Computed values

barium rhodium sulfide (Ba4RhS) in C2/m, #12
functional: r2SCAN+rVV10
cohesive energy: 3.85 eV/atom
density: 4.23 g/cm³

Ba-Pd-Zn compound Ba4Pd2Zn3 in C2/m, #12
functional: r2SCAN
cohesive energy: 2.68 eV/atom
density: 5.83 g/cm³

Sr-Ca-Sn compound SrCa2Sn in Cmcm, #63
functional: r2SCAN
cohesive energy: 2.82 eV/atom
density: 3.10 g/cm³
formation energy with spin-orbit coupling: -0.519 eV/atom

NiAs-type lanthanum monoiodide
functional: r2SCAN+rVV10
cohesive energy: 4.13 eV/atom
density: 6.73 g/cm³

radium copper mercury oxide (Ra2CuHgO4) in P4/mmm, #123
functional: r2SCAN
cohesive energy: 4.06 eV/atom
density: 8.42 g/cm³
formation energy with spin-orbit coupling: -1.733 eV/atom

Ca-La-Mg compound Ca2La3Mg2 in Cmmm, #65
functional: r2SCAN
cohesive energy: 2.77 eV/atom
density: 3.67 g/cm³

potassium protactinium neptunium nitride (K4Pa3NpN8) in R-3m, #166
functional: r2SCAN
cohesive energy: 5.39 eV/atom
density: 7.02 g/cm³
formation energy with spin-orbit coupling: -1.345 eV/atom

lithium telluride (LiTe) in P-1, #2
functional: AFQMC
cohesive energy: 2.854 eV/atom

HgP in R-3m
functional: r2SCAN+rVV10
cohesive energy: 2.12 eV/atom
density: 8.35 g/cm³
formation energy with spin-orbit coupling: 0.049 eV/atom

ordered MgCl1.5Br0.5 in Pmm2, #25
functional: AFQMC
cohesive energy: 3.424 eV/atom

yttrium telluride (Y5Te2) in C2/c, #15
functional: r2SCAN+rVV10
cohesive energy: 4.64 eV/atom
density: 5.41 g/cm³
formation energy with spin-orbit coupling: -0.818 eV/atom

CaO2 in C2/c
functional: AFQMC
cohesive energy: 4.600 eV/atom

CeHg2 in P6/mmm
functional: r2SCAN
cohesive energy: 2.14 eV/atom
density: 11.99 g/cm³
formation energy with spin-orbit coupling: -0.582 eV/atom

Ba6N3Br2Cl in P-3m1
functional: r2SCAN+rVV10
cohesive energy: 4.22 eV/atom
density: 5.19 g/cm³

BeAl2SiN4 in I-42m, #121
functional: AFQMC
cohesive energy: 5.815 eV/atom

chromium vanadium sulfide (CrV3S8) in P-6m2, #187
functional: r2SCAN+rVV10
cohesive energy: 4.54 eV/atom
density: 3.70 g/cm³

Rb3NiH5 in P4/mbm
functional: r2SCAN
cohesive energy: 2.31 eV/atom
density: 3.11 g/cm³

Ba-Sr-Pd compound Ba4Sr2Pd in C2/m, #12
functional: r2SCAN
cohesive energy: 2.47 eV/atom
density: 3.54 g/cm³

RbNpPo2 in R-3m, #166
functional: r2SCAN+rVV10
cohesive energy: 3.82 eV/atom
density: 7.43 g/cm³